{"formula": "CsInMo2O8", "sg": "P-3m1", "xc": "GGA-PBEsol", "volume of the unit cell (Z = 1) [Å³]": 240.3, "volume per atom [Å³]": 20.03}
{"formula": "barium monosilicide", "sg": "Cmcm", "xc": "GGA-PBEsol", "unit cell volume (Z = 4) [Å³]": 243.0}
{"formula": "Y8Ge5Sb", "sg": "I-4", "xc": "r²SCAN", "volume of the conventional unit cell (28 atoms) [Å³]": 707.6}
{"formula": "LaPdTe", "sg": "P-6m2", "xc": "AM05+SOC", "unit-cell volume [Å³]": 73.26, "number of atoms in the cell": 3}
{"formula": "B1 vanadium(IV) carbide", "xc": "LDA", "volume of the unit cell [Å³]": 68.43, "number of atoms in the cell": 8}
{"formula": "MgTa2Se2S2", "sg": "Pnnm", "xc": "GGA-PBEsol", "volume of the conventional unit cell [Å³]": 265.1, "number of formula units Z": 2}
{"formula": "Cu3Co4O7", "sg": "R3m", "xc": "r2SCAN+U", "volume of the unit cell (hexagonal axes, 42 atoms) [Å³]": 424.6}
{"formula": "Ra3CoScO6", "sg": "Pc", "xc": "r²SCAN", "conventional cell volume [Å³]": 389.2, "number of formula units Z": 2}
{"formula": "Ta5Ag", "sg": "P2/m", "xc": "HSEsol", "volume of the unit cell (6 atoms) [Å³]": 104.9, "volume per atom [Å³]": 17.48}
{"formula": "KMg2Zn2AsO3", "sg": "Amm2", "xc": "GGA-PBE", "volume of the unit cell [Å³]": 314.1, "number of formula units Z": 2}
{"formula": "ScAgSe2", "sg": "P212121", "xc": "PET-OMat-S+D3(BJ) (machine-learned potential)", "unit cell volume [Å³]": 342.0, "number of atoms in the cell": 16}
{"formula": "Cs2KMoBr4F2", "sg": "I4/mmm", "xc": "HSEsol", "unit cell volume (Z = 2) [Å³]": 607.7}
{"formula": "TiSi7C8", "sg": "P3m1", "xc": "GGA-PBE", "conventional cell volume (Z = 1) [Å³]": 174.2}
{"formula": "Ti2Ir3Al", "sg": "P4/mmm", "xc": "GGA-PBEsol", "conventional cell volume (6 atoms) [Å³]": 85.21}
{"formula": "W4RuIr3", "sg": "Fmm2", "xc": "r²SCAN", "cell volume [Å³]": 477.3, "number of formula units Z": 4, "volume per atom [Å³]": 14.91}
{"formula": "RuNi", "sg": "P3m1", "xc": "GGA-PBEsol", "unit-cell volume [Å³]": 72.52, "number of atoms in the cell": 6, "volume per atom [Å³]": 12.09}
{"formula": "Mo3Rh", "sg": "Pm-3n", "xc": "GGA-PBEsol", "cell volume V (8 atoms) [Å³]": 119.7, "volume per atom [Å³]": 14.96}
{"formula": "Ca8Zn3Ag", "sg": "P422", "xc": "PET-MAD-S 1.6 (machine-learned potential)", "conventional cell volume (12 atoms) [Å³]": 372.6, "volume per atom [Å³]": 31.05}
{"formula": "HgSnMo2S4", "sg": "R-3m", "xc": "r2SCAN+rVV10", "volume of the unit cell (hexagonal axes, Z = 3) [Å³]": 484.3, "volume per atom [Å³]": 20.18}
{"formula": "ordered Sr0.5Ca0.5CuF4", "sg": "I-4", "xc": "r2SCAN+U", "volume of the conventional unit cell (24 atoms) [Å³]": 325.7}
{"formula": "KZnAs", "sg": "P63/mmc", "xc": "SevenNet-l3i5 (machine-learned potential)", "cell volume V [Å³]": 165.2, "number of atoms in the cell": 6, "volume per atom [Å³]": 27.53}
{"formula": "Ca2OClF", "sg": "I-4m2", "xc": "r²SCAN", "unit-cell volume [Å³]": 186.5, "number of atoms in the cell": 10, "volume per atom [Å³]": 18.65}
{"formula": "titanium diarsenide", "sg": "Pnnm", "xc": "GGA-PBEsol", "conventional cell volume (Z = 8) [Å³]": 401.7, "volume per atom [Å³]": 16.74}
{"formula": "Ba3NiTa2O9", "sg": "P-3m1", "xc": "GGA-PBE", "unit cell volume [Å³]": 207.6, "number of atoms in the cell": 15}
{"formula": "TlHoS2", "sg": "R-3m", "xc": "r2SCAN+rVV10", "unit cell volume (hexagonal axes) [Å³]": 304.4, "number of atoms in the cell": 12}
{"formula": "Na2BaCu2As2", "sg": "Pm", "xc": "r²SCAN", "cell volume V [Å³]": 184.2, "number of atoms in the cell": 7}
{"formula": "Fe5CoNi4", "sg": "P4/mmm", "xc": "GGA-PBEsol", "unit cell volume [Å³]": 107.6, "number of formula units Z": 1}
{"formula": "YCd2", "sg": "I4/mmm", "xc": "r²SCAN", "unit-cell volume [Å³]": 574.6, "number of formula units Z": 8}
{"formula": "Sr2SiSe4", "sg": "Ama2", "xc": "HSEsol", "unit-cell volume (28 atoms) [Å³]": 779.5}
{"formula": "dysprosium orthoborate", "sg": "R-3c", "xc": "r²SCAN", "unit cell volume (hexagonal axes) [Å³]": 355.8, "number of atoms in the cell": 30}
{"formula": "Pb2CdWO6", "sg": "Cm", "xc": "r2SCAN+rVV10", "volume of the unit cell [Å³]": 297.2, "number of formula units Z": 2}
{"formula": "SrCa3Se4", "sg": "P4/mmm", "xc": "r2SCAN+rVV10", "unit cell volume [Å³]": 216.0, "number of formula units Z": 1}